DFT results

According to r2SCAN, Zn2AuCu3 [C2/c] has a lightness (L*) of 86, an a* coordinate in CIELAB color space of 2, a colour coordinate b* of 15 and a chroma (C*_ab) of 15.

According to r2SCAN, CuIr2Ni [P4mm] has a lightness (L*) of 88, an a* coordinate in CIELAB color space of -1, a colour coordinate b* of 5 and a chroma (C*_ab) of 5.

According to r2SCAN, Zn3AuLa2 [Fmmm] has a lightness (L*) of 84, an a* coordinate in CIELAB color space of -3, a colour coordinate b* of 10 and a chroma (C*_ab) of 10.

According to r2SCAN, In2PdRh [P4/mmm] has a lightness (L*) of 70, an a* coordinate in CIELAB color space of 6, a colour coordinate b* of 2 and a chroma (C*_ab) of 6.

According to r2SCAN, Au2AgMg2 [C2/m] has a lightness (L*) of 89, an a* coordinate in CIELAB color space of -3, a colour coordinate b* of 9 and a chroma (C*_ab) of 10.

According to r2SCAN, BiZr5As2 [I4/mcm] has a lightness (L*) of 74, an a* coordinate in CIELAB color space of 3, a colour coordinate b* of 5 and a chroma (C*_ab) of 6.

At the r²SCAN+rVV10 level, ordered Hf0.2Ti0.8Se2 [P-3m1] shows a lightness (L*) of 69, an a* coordinate in CIELAB color space of 3, a colour coordinate b* of 14 and a chroma (C*_ab) of 14.

At the r2SCAN level, In2Li7 [P-3m1] shows a lightness (L*) of 86, an a* coordinate in CIELAB color space of 1, a colour coordinate b* of 39 and a chroma (C*_ab) of 39.

At the r2SCAN level, Pd4Lu3 [R-3] shows a lightness (L*) of 74, an a* coordinate in CIELAB color space of 7, a colour coordinate b* of 5 and a chroma (C*_ab) of 9.

According to r2SCAN, Al5Ga6Mg [C2/m] has a lightness (L*) of 97, an a* coordinate in CIELAB color space of 0.00, a colour coordinate b* of 0.00 and a chroma (C*_ab) of 0.00.

According to r2SCAN, In2Pd2Mg [P4/mbm] has a lightness (L*) of 85, an a* coordinate in CIELAB color space of -1, a colour coordinate b* of -1 and a chroma (C*_ab) of 2.

According to r2SCAN, AgPd3B [Pm-3m] has a lightness (L*) of 85, an a* coordinate in CIELAB color space of -1, a colour coordinate b* of 6 and a chroma (C*_ab) of 6.

According to r2SCAN, ScPtAu2 [I4/mmm] has a lightness (L*) of 78, an a* coordinate in CIELAB color space of -2, a colour coordinate b* of 3 and a chroma (C*_ab) of 4.

According to r2SCAN, Sn4Ga3 [C2/m] has a lightness (L*) of 97, an a* coordinate in CIELAB color space of 0.00, a colour coordinate b* of 0.00 and a chroma (C*_ab) of 0.00.

At the r2SCAN level, Ga5Pd3Ca2 [Ibam] shows a lightness (L*) of 82, an a* coordinate in CIELAB color space of 1, a colour coordinate b* of 10 and a chroma (C*_ab) of 10.

At the r2SCAN level, BaNi2In9 [P6/mmm] shows a lightness (L*) of 86, an a* coordinate in CIELAB color space of 1, a colour coordinate b* of 3 and a chroma (C*_ab) of 3.

According to r2SCAN, ZnPd6Sc5 [Immm] has a lightness (L*) of 70, an a* coordinate in CIELAB color space of 7, a colour coordinate b* of 15 and a chroma (C*_ab) of 16.

According to r2SCAN, Rh4La3Si4 [I-43m] has a lightness (L*) of 73, an a* coordinate in CIELAB color space of 4, a colour coordinate b* of -3 and a chroma (C*_ab) of 5.

According to r2SCAN, NaLuPd6O8 [Pm-3] has a lightness (L*) of 64, an a* coordinate in CIELAB color space of 11, a colour coordinate b* of 0.00 and a chroma (C*_ab) of 11.

According to r2SCAN, Au5SrGe2 [Immm] has a lightness (L*) of 81, an a* coordinate in CIELAB color space of -1, a colour coordinate b* of 10 and a chroma (C*_ab) of 10.

According to r2SCAN, Al5PtIrSr [Imm2] has a lightness (L*) of 78, an a* coordinate in CIELAB color space of 7, a colour coordinate b* of 5 and a chroma (C*_ab) of 9.

At the r2SCAN level, PdCaP [Pmc2_1] shows a lightness (L*) of 74, an a* coordinate in CIELAB color space of -2, a colour coordinate b* of -1 and a chroma (C*_ab) of 2.

According to r2SCAN, RhNiB [F-43m] has a lightness (L*) of 80, an a* coordinate in CIELAB color space of 3, a colour coordinate b* of 9 and a chroma (C*_ab) of 9.

At the r2SCAN level, CaRhGe2 [Cmcm] shows a lightness (L*) of 75, an a* coordinate in CIELAB color space of 4, a colour coordinate b* of 10 and a chroma (C*_ab) of 11.